First-principles data

According to r²SCAN+D4, C16H15 [P-1] (remark: doubtful: the cell isn't fully relaxed) has a unit cell volume of 542.0 Å³ and a number of atoms in the cell of 62.

At the HSE06 level, Al15TiW8O48 [P312] shows a unit-cell volume of 671.0 Å³, a number of atoms in the cell of 72 and a volume per atom of 9.320 Å³.

According to r2SCAN, FeNiB [Fmmm] has a cell volume (24 atoms) of 212.6 Å³ and a volume per atom of 8.860 Å³.

At the PET-MAD-S 1.6 (machine-learned potential) level, InGaAlBAs3N [P1] shows a unit cell volume of 144.3 Å³ and a number of formula units Z of 1.